Calculated properties

According to r2SCAN+rVV10, RbSe3S (space group P-1) has a Rb 4p orbital occupancy per atom of 6.0, a centroid of the occupied Rb 4p PDOS (E_VBM = 0) of -10.92 eV, a Se 4p orbital occupancy per atom of 4.2, a centroid of the occupied Se 4p PDOS (E_VBM = 0) of -3.38 eV, a S 3p orbital occupancy per atom of 4.4 and a centroid of the occupied S 3p PDOS (E_VBM = 0) of -3.44 eV.
According to r2SCAN with HSE06's shift, amorphous In81Mg19 oxide (remark: a learned potential made the glass) has a real part of the refractive index at 633 nm of 2.088.